At the r²SCAN+rVV10 level, the Ti5Al2C3 (0001)/AlN (0001)A interface (remark: this method failed a lab check: work of separation) shows a work of separation of 4.42 J/m2.
At the r²SCAN+rVV10 level, the LiBr (100)/ZrMo2O8 (001) interface shows a work of separation of 0.450 J/m2, a closest atomic contact across the interface of 1.95 Å and a potential step due to the interface dipole of -0.307 eV.
According to r²SCAN, tetragonal GaZr2Y2Sb in I4mm has a DOS at the Fermi level (SOC included) of 0.85 per eV per atom.
At the r²SCAN level, TbBeGe in P63/mmc shows a line resistivity at 8 nm linewidth and 300 K (square cross-section, r2SCAN) of 33.8 μΩ·cm.
According to r²SCAN, tetragonal AlInCu2S4 in I-42m has a constant-volume specific heat (Cv, 298 K) of 0.448 kJ/(kg K).
According to r²SCAN, hexagonal Pd5Ca in P6/mmm has a compression modulus of 129 GPa.
According to r²SCAN with spin–orbit coupling, CB electrons in monoclinic IrSi3P3 in P21 has a thermopower at 300 K for a doping level of 1e+18 cm⁻³ of -534 uV/K, a thermopower at 300 K for a doping level of 1e+19 cm⁻³ of -339 uV/K, a thermopower at 300 K for a doping level of 1e+20 cm⁻³ of -167 uV/K and a thermopower at 300 K for a doping level of 1e+21 cm⁻³ of -57 uV/K.
At the r²SCAN+rVV10 level, Pnnm FeSe2(001) on I-42m Zr3GeO8(101) shows a work of separation of 1.04 J/m2, a closest atomic contact across the interface of 1.88 Å and a potential step due to the interface dipole of 0.50 eV.
At the r²SCAN+rVV10 level, orthorhombic LiSi2As3 in Cmc21 shows a compression modulus of 58 GPa.
According to HSE06+BSE, cubic InYF6 in Fm-3m has a ground-state direct-exciton binding energy of 2.400 eV, an E_opt (first bright exciton) of 6.298 eV and a n_BSE(589 nm) of 1.483.
At the r²SCAN+rVV10 level, orthorhombic Bi2La4S9 in Pnma shows an electron effective mass along b of 0.52 m_0, a conduction-band effective mass along c of 0.89 m_0 and an electron effective mass along [100] of 1.3 m_0.
According to PET-MAD-S 1.6 (machine-learned potential), Hf2Ge in I4/mcm (+1% uniaxial strain along [110]) has a softest optical mode frequency at q = 0 (negative if unstable) of 82.35 cm^-1.
According to DD-r²SCANH with spin-orbit coupling, tetragonal SnZn2ON2 in I-4m2 has a calculated energy band gap of 1.6 eV.
According to HSE, a (1 1 0)-oriented surface of orthorhombic RhScMgO4 in Imma (half a plane of Mg termination above 2 O, from the bulk band edges) has a surface ionization energy of 5.3 eV.
At the GGA-PBEsol level, orthorhombic SrSbO2Cl in Cmcm shows a V/N of 18 A^3/atom.
At the r²SCAN level, Ca4Ni3(CN)2C in C2/m shows an electronic DOS at the Fermi energy of 0.40 per eV per atom.
According to SCAN, rhombohedral Bi2MgK2Rb2 in R-3m (fixed Rb2K2CdBi2 cell) has a m_e* of 0.17 m_0.
According to r²SCAN+SOC, a (10-11)-oriented surface of hexagonal LaC8 in P6/mmm (9.5-Å-thick slab) has an electron work function of 1.8 eV.
According to GGA-PBEsol, tetragonal Al2CaTe4 in P4/nbm (remark: doubtful) has a static ε_r of 14.
At the r²SCAN level, tetragonal Ni2NdGe2 in I4/mmm shows a mean interband ε″ (800–2500 nm) of 21.
According to LAK, cubic Cd3BeTe4 in P-43m has a V/N of 33 A^3/atom.
According to r²SCAN, rhombohedral Sn7S5SeTe in R3m has a calculated density of 5.352 g/cm3, a mean nearest-neighbour distance of 2.824 Å, a lattice constant a of 4.168 Å, a c-axis length of 74.11 Å and a mean distance between the tin site and the 6 closest atoms of 2.995 Å.
According to r²SCAN+rVV10, a random solid solution of AlSb0.891P0.109 in F-43m has a mean separation between nearest-neighbor aluminum and antimony atoms of 2.66 Å and a mean separation between nearest-neighbor aluminum and phosphorus atoms of 2.43 Å.
According to r²SCAN, rhombohedral PtRu in R-3m has a heat of formation of 0.0 eV atom⁻¹.
According to r²SCAN, Ca2Rh3P2 in C2/m has an electric field gradient V_zz at Ca of 2.27 ×10²¹ V/m², an asymmetry parameter of the electric field gradient at Ca of 0.78, a magnitude of e²qQ/h at the Ca site of 2.24 MHz, a highest nuclear quadrupole resonance frequency of calcium of 0.448 MHz, an electric field gradient V_zz at P of -1.68 ×10²¹ V/m² and an asymmetry parameter of the electric field gradient at P of 0.38.
At the GGA-PBEsol level, Re substituting for Ta (3-fold site) in Ba5Ta4O15 in P-3m1 (1 in 4) shows a substitution energy E_sub of 5.4 eV.
At the r²SCAN level, tetragonal In2Hg2Sr in I4/mmm shows an average Bader volume of Sr of 21.7 Å³, an average Bader volume of Hg of 31.3 Å³ and an average Bader volume of In of 26.0 Å³.
According to r²SCAN with HSE06 band edges, a Ca dopant on a Si site (Ca_Si) in 4H-silicon carbide in P63mc (2a (0, 0, 0)) has a FWHM at 300 K of the luminescence from hole capture by a centre of charge -2 of 0.35 eV.
According to PBEsol+DMFT, tetragonal NiPt2Co3Pd2 in I-4m2 has a largest paramagnetic-state d-shell local moment at long times of 1.777 μ_B and a maximum instantaneous local moment of a d shell of 1.967 μ_B.
According to r²SCAN, cubic InPdRuSc in F-43m has a compression modulus of 153 GPa.
According to DD-r²SCANH, CaMg5P4 in P-3m1 (+2.4% biaxial strain in the (0001) plane) has a calculated energy band gap of 2.1 eV.
At the r²SCAN+rVV10 level, amorphous Sb15Te75Se10 (remark: a learned potential made the glass) shows a mass density (ρ) of 5.758 g/cm3, a Young's modulus of elasticity of 20.250 GPa, an average coordination number of 2.450, a bond length averaged over all bonds of 2.844 Å and a formation energy per atom (E_form) of 0.053 eV atom⁻¹.